Q: What does PBEsol+DMFT give for InMn3Zr2 (R-3m) (pressure: 5 GPa)?
A: The Sommerfeld coefficient γ is 33.684 mJ/(mol K²).

Q: What does PBEsol+DMFT give for V2Nb3CN4 (P3m1)?
A: The Sommerfeld coefficient γ is 10.86 mJ/(mol K²).

Q: What does PBEsol+DMFT give for Zn6CuGaTi4 (P2/m) ((1+1) SL)?
A: The Sommerfeld coefficient γ is 74.11 mJ/(mol K²).

Task: estimate the PBEsol+DMFT result for RhIrFe2Ti4 (P4/mmm) ((1+1) SL).
Answer: Sommerfeld coefficient γ 36.640 mJ/(mol K²)

Task: estimate the PBEsol+DMFT result for Al5Pt3Ti (Imm2) (+1% strain applied along the [100] axis).
Answer: Sommerfeld coefficient γ 13.464 mJ/(mol K²)

Task: estimate the PBEsol+DMFT result for SnNbS3Se (P3m1).
Answer: Sommerfeld coefficient γ 7.836 mJ/(mol K²)

Task: estimate the PBEsol+DMFT result for Ta5Ru (C2/m) (+3% uniaxial strain along [010]).
Answer: Sommerfeld coefficient γ 9.288 mJ/(mol K²)

Task: estimate the PBEsol+DMFT result for Ti2SiAsTe2 (P-4m2).
Answer: Sommerfeld coefficient γ 6.300 mJ/(mol K²)

Q: What does PBEsol+DMFT give for TiHoGe (P4/nmm)?
A: The Sommerfeld coefficient γ is 7.527 mJ/(mol K²).

Task: estimate the PBEsol+DMFT result for Pd3Ta (Pmmn).
Answer: Sommerfeld coefficient γ 4.452 mJ/(mol K²)

Q: What does PBEsol+DMFT give for a (100)-oriented surface of Ni3Pt5Co2 (C2/m) (8.1 Å thick film)?
A: The Sommerfeld coefficient γ is 185.0 mJ/(mol K²).

Task: estimate the PBEsol+DMFT result for Co2ZrSc (Fm-3m).
Answer: Sommerfeld coefficient γ 15.004 mJ/(mol K²)

Task: estimate the PBEsol+DMFT result for a (110)-oriented surface of AlCo2Si (P4/mmm) (3.8 Å thick film).
Answer: Sommerfeld coefficient γ 22.812 mJ/(mol K²)

Task: estimate the PBEsol+DMFT result for Fe4Y2Si3Ge (Amm2) (biaxial ε_∥ = -2.4%, (001) plane).
Answer: Sommerfeld coefficient γ 32.55 mJ/(mol K²)

Task: estimate the PBEsol+DMFT result for CuNi2 (P-3m1).
Answer: Sommerfeld coefficient γ 41.61 mJ/(mol K²)

Q: What does PBEsol+DMFT give for TaCoGe2 (P4/nmm)?
A: The Sommerfeld coefficient γ is 5.276 mJ/(mol K²).